{"compound": "CaLa4Te5", "space_group": "No. 87", "method": "r²SCAN+rVV10", "DOS at the Fermi level [per eV per atom]": 0.55}
{"compound": "CeGaPd2", "space_group": "No. 62", "method": "DFT-r2SCAN", "DOS at the Fermi level [per eV per atom]": 0.67}
{"compound": "AlCLaY2", "space_group": "No. 123", "method": "DFT-r2SCAN", "DOS at the Fermi level [per eV per atom]": 0.29}
{"compound": "La2NiSb", "space_group": "No. 62", "method": "r²SCAN+rVV10", "DOS at the Fermi level [per eV per atom]": 0.29}
{"compound": "Cu2Au2Ge", "space_group": "C2/m", "method": "DFT-r2SCAN", "DOS at the Fermi level [per eV per atom]": 0.26}
{"compound": "Pd4Ag3Al", "space_group": "I4/mmm", "method": "DFT-r2SCAN", "DOS at the Fermi level [per eV per atom]": 0.25}
{"compound": "Nb2C", "space_group": "Pbcn", "method": "DFT-r2SCAN", "DOS at the Fermi level [per eV per atom]": 0.38}
{"compound": "Ir3RhSi4Sr2", "space_group": "No. 115", "method": "DFT-r2SCAN", "DOS at the Fermi level [per eV per atom]": 0.42}
{"compound": "RuYZr2", "space_group": "No. 71", "method": "DFT-r2SCAN", "DOS at the Fermi level [per eV per atom]": 0.64}
{"compound": "Y4NiPd", "space_group": "C2/c", "method": "DFT-r2SCAN", "DOS at the Fermi level [per eV per atom]": 1.05}
{"compound": "Fe4Ga8Sc", "space_group": "No. 139", "method": "DFT-r2SCAN", "DOS at the Fermi level [per eV per atom]": 0.46}
{"compound": "V3W3Mo", "space_group": "P-1", "method": "DFT-r2SCAN", "DOS at the Fermi level [per eV per atom]": 0.61}
{"compound": "Ge2LaPdRu", "space_group": "No. 119", "method": "DFT-r2SCAN", "DOS at the Fermi level [per eV per atom]": 0.48}
{"compound": "Pd4ScSn2Y", "space_group": "No. 166", "method": "DFT-r2SCAN", "DOS at the Fermi level [per eV per atom]": 0.46}
{"compound": "Ge4Ta3Zr2", "space_group": "No. 14", "method": "DFT-r2SCAN", "DOS at the Fermi level [per eV per atom]": 0.33}
{"compound": "orthorhombic copper monosulfide", "space_group": "No. 63", "method": "DFT-r2SCAN", "DOS at the Fermi level [per eV per atom]": 0.28}